Within Boltzmann equation in PET-OMat, on a structure that the potential relaxed and DFT didn't, FeNbO4 in C2/m, No. 12 (temperature: 300, grain: 50) (remark: without scattering by spins) is found to have a mean lattice thermal conductivity at 300 K by the Boltzmann equation in a learned potential of 8.16 W/(m K), a lattice thermal conductivity in its best direction at 300 K by the Boltzmann equation in a learned potential of 10.59 W/(m K), a lattice thermal conductivity in its worst direction at 300 K by the Boltzmann equation in a learned potential of 6.78 W/(m K), a ratio of the best direction's lattice thermal conductivity to the worst's at 300 K by the Boltzmann equation in a learned potential of 1.56, a mean lattice thermal conductivity with one isotope of each element at 300 K by the Boltzmann equation in a learned potential of 8.16 W/(m K) and a lattice thermal conductivity along a at 300 K by the Boltzmann equation in a learned potential of 7.08 W/(m K).

Within Boltzmann equation in PET-MAD, on a structure that the potential relaxed and DFT didn't, LaVO4 in I41/amd, No. 141 (temperature: 300) is found to have a mean lattice thermal conductivity at 300 K by the Boltzmann equation in a learned potential of 6.55 W/(m K), a lattice thermal conductivity in its best direction at 300 K by the Boltzmann equation in a learned potential of 8.82 W/(m K), a lattice thermal conductivity in its worst direction at 300 K by the Boltzmann equation in a learned potential of 5.41 W/(m K), a ratio of the best direction's lattice thermal conductivity to the worst's at 300 K by the Boltzmann equation in a learned potential of 1.63, a mean lattice thermal conductivity with one isotope of each element at 300 K by the Boltzmann equation in a learned potential of 6.56 W/(m K) and a mean width of the phonons, as a share of their frequency, at 300 K by the Boltzmann equation in a learned potential of 2.06 %.

Within Boltzmann equation in PET-MAD, on a structure that the potential relaxed and DFT didn't, YSi8O in R-3m, No. 166 (temperature: 300) is found to have a mean lattice thermal conductivity at 300 K by the Boltzmann equation in a learned potential of 29.65 W/(m K), a lattice thermal conductivity in its best direction at 300 K by the Boltzmann equation in a learned potential of 38.11 W/(m K), a lattice thermal conductivity in its worst direction at 300 K by the Boltzmann equation in a learned potential of 12.73 W/(m K), a ratio of the best direction's lattice thermal conductivity to the worst's at 300 K by the Boltzmann equation in a learned potential of 2.99, a mean lattice thermal conductivity with one isotope of each element at 300 K by the Boltzmann equation in a learned potential of 31.37 W/(m K) and a mean width of the phonons, as a share of their frequency, at 300 K by the Boltzmann equation in a learned potential of 0.53 %.